First-principles data

## TiMn2Ge (Fm-3m), j: 0.9, double counting: fixed, bands: r2scan, kelvin: 600
r²SCAN+DMFT at 600 K with J = 0.9 eV and a fixed double counting, paramagnetic, with an assumed rate for phonons results
paramagnet's resistivity at 600 K by DMFT: 187 μΩ cm